Simulation summary

At the rev-vdW-DF2 level, TiCl₂I (Cmcm, #63) (remark: doubtful: the cell's symmetry or starting geometry may have kept it from a lower structure) shows a magnetic moment of 0.2 μB per formula unit.
At the DFT-r2SCAN level, Fe₆CoGe (R3m, #160) shows a magnetic moment per formula unit of 17.16 μB.
According to DFT-r2SCAN, BaIrPtO₆ (P312, #149) (remark: other calculations of this phase find no net moment) has a total magnetization of 3.00 μB per formula unit.
According to DFT-PBEsol, Ta2Co8NiGa (P3m1) (remark: another spin order may be lower) has a total magnetic moment per formula unit of 3.91 μB.
At the DFT-r2SCAN level, LuNiCu₄ (F4̄3m, #216) shows a total magnetization of 0.00 μB per formula unit.
According to r2SCAN+rVV10, FeTa₂S₅ (Cmcm, #63) has a net moment per formula unit of 0.00 μB.
At the DFT-r2SCAN level, Ca₈N (Fm3̄m, #225) shows a net magnetic moment of 0.91 μB per formula unit.
According to DFT-r2SCAN, 1T-TiTe2 (P-3m1) has a net magnetic moment of 0.00 μB per formula unit.
At the DFT-r2SCAN level, LuSc₃O₆ (R3̄, #148) shows a magnetic moment of 0.00 μB per formula unit.
At the DFT-r2SCAN level, Cs2SrV4O12 (P4/mmm) shows a total magnetic moment of 0.00 μB/formula unit.
At the rev-vdW-DF2 level, disulphur dinitride (S₂N₂) (P2₁/c, #14) shows a magnetic moment of 0.00 μB per formula unit.
At the DFT-r2SCAN level, Bi2RuVO6 (P4/mmm) (remark: doubtful: the run may have ended in a false, metastable or unconverged electronic or spin state) shows a magnetic moment of 0.00 μB/formula unit.
At the r2SCAN0 level, Ba7Ca8ZnO16 (Pmn21) shows a net magnetic moment of 0.00 μB per formula unit.
According to DFT-HSE06, Sr₂Bi₂O₅ (Pnma, #62) has a magnetic moment of 0.00 μB per formula unit.
At the DFT-r2SCAN level, Fe3GaH (Pm-3m) shows a net moment per formula unit of 7.52 μB.
According to DFT-PBE, LiNdOS (P4/nmm, #129) (remark: 4f moments left out) has a total magnetic moment of 0.00 μB/formula unit.
According to DFT-r2SCAN, Sc₂NiP (Amm2, #38) has a total magnetic moment of 0.00 μB/formula unit.
At the TASK level, Ba₃MnO₄ (R3̄c, #167) (remark: other calculations of this phase find no net moment) shows a net moment of 5.00 μB/formula unit.
According to DFT-r2SCAN, TaMo₃Au₂ (P2₁/m, #11) has a net magnetic moment per f.u. of 0.00 μ_B.
At the DFT-r2SCAN level, GdPd₂Hg (Fm3̄m, #225) (remark: the magnetic order is undecided) shows a magnetic moment of 0.00 μB/formula unit.
According to DFT-r2SCAN, LaTa2Ir2 (I4/mmm) has a magnetic moment of 0.00 μB per formula unit.
At the DFT-r2SCAN level, CuMg₂AlSe₄ (I4̄2m, #121) shows a total spin moment per formula unit of 0.00 μB.
At the DFT-r2SCAN level, LaNiPd (Immm, #71) shows a total magnetic moment of 0.00 μB/formula unit.
At the r2SCAN+rVV10 level, Li2Be3Te4 (P-4m2) shows a net magnetic moment of 0.00 μB/formula unit.
According to DFT-r2SCAN, Re₄Fe₂PtPd₃ (P4mm, #99) (remark: another spin order may be lower) has a net magnetic moment of 4.16 μB per formula unit.
According to r2SCAN+U+rVV10, ScMoO₂ (C2/c, #15) has a net moment per formula unit of 0.00 μB.
At the DFT-r2SCAN level, KNaHg₂F₆ (Pmc2₁, #26) shows a total spin moment of 0.00 μB per formula unit.
According to DFT-r2SCAN, Ga2SnS (I-42d) has a net moment of 0.00 μB/formula unit.
At the r2SCAN+SOC level, YMnF6 (Fm-3m) (remark: another spin order may be lower) shows a magnetic moment per formula unit of 4.00 μB.
At the DFT-r2SCAN level, TiMo₂Al₅Si (C2, #5) shows a total magnetic moment per formula unit of 0.73 μB.
According to HSEsol, CoAl2TeO8 (Cmmm) (remark: other calculations of this phase find no net moment) has a net moment per formula unit of 1.00 μB.
According to r2SCAN+rVV10, Eu₅In₂Sb₆ (Pbam, #55) has a total magnetic moment of 34.88 μB/formula unit.